Within r2SCAN, HgMoO4 [#15] is found to have a vibrational entropy (50 K) of 18.6 J/(mol K), a vibrational entropy (100 K) of 49.8 J/(mol K), a vibrational entropy (200 K) of 103.8 J/(mol K), a vibrational entropy (298 K) of 145.2 J/(mol K), a vibrational entropy (600 K) of 234.0 J/(mol K) and a vibrational entropy (1000 K) of 306.6 J/(mol K).
Within r2SCAN+rVV10, CuInSnSe4 [#82] is found to have a vibrational entropy (50 K) of 46.2 J/(mol K), a vibrational entropy (100 K) of 114.1 J/(mol K), a vibrational entropy (200 K) of 213.5 J/(mol K), a vibrational entropy (298 K) of 278.6 J/(mol K), a vibrational entropy (600 K) of 398.3 J/(mol K) and a vibrational entropy (1000 K) of 486.5 J/(mol K).
MgSnTeO6 [#150] was studied in r2SCAN, where its vibrational entropy (50 K) equals 6.3 J/(mol K), its vibrational entropy (100 K) equals 28.8 J/(mol K), its vibrational entropy (200 K) equals 88.2 J/(mol K), its vibrational entropy (298 K) equals 144.9 J/(mol K), its vibrational entropy (600 K) equals 274.5 J/(mol K) and its vibrational entropy (1000 K) equals 382.5 J/(mol K).
Within r2SCAN+rVV10, K2MgSn2S6 [#12] is found to have a vibrational entropy (50 K) of 32 J/(mol K), a vibrational entropy (100 K) of 104 J/(mol K), a vibrational entropy (200 K) of 239 J/(mol K), a vibrational entropy (298 K) of 336 J/(mol K), a vibrational entropy (600 K) of 518 J/(mol K) and a vibrational entropy (1000 K) of 657 J/(mol K).
CoGe [#62] was studied in r2SCAN, where its vibrational entropy (50 K) equals 2.6 J/(mol K), its vibrational entropy (100 K) equals 13.6 J/(mol K), its vibrational entropy (200 K) equals 37.2 J/(mol K), its vibrational entropy (298 K) equals 54.6 J/(mol K), its vibrational entropy (600 K) equals 87.8 J/(mol K) and its vibrational entropy (1000 K) equals 113.0 J/(mol K).
Within r2SCAN+U, BaNi2V2O8 [R-3] is found to have a vibrational entropy (50 K) of 20 J/(mol K), a vibrational entropy (100 K) of 69 J/(mol K), a vibrational entropy (200 K) of 174 J/(mol K), a vibrational entropy (298 K) of 263 J/(mol K), a vibrational entropy (600 K) of 454 J/(mol K) and a vibrational entropy (1000 K) of 610 J/(mol K).
Sr3SmRhO6 [R-3c] was studied in r2SCAN, where its vibrational entropy (50 K) equals 16 J/(mol K), its vibrational entropy (100 K) equals 68 J/(mol K), its vibrational entropy (200 K) equals 174 J/(mol K), its vibrational entropy (298 K) equals 258 J/(mol K), its vibrational entropy (600 K) equals 432 J/(mol K) and its vibrational entropy (1000 K) equals 569 J/(mol K).
CrSnO2 [P63/mmc] was studied in r2SCAN+U, where its vibrational entropy (50 K) equals 7.6 J/(mol K), its vibrational entropy (100 K) equals 23.6 J/(mol K), its vibrational entropy (200 K) equals 56.8 J/(mol K), its vibrational entropy (298 K) equals 85.6 J/(mol K), its vibrational entropy (600 K) equals 147.2 J/(mol K) and its vibrational entropy (1000 K) equals 196.4 J/(mol K).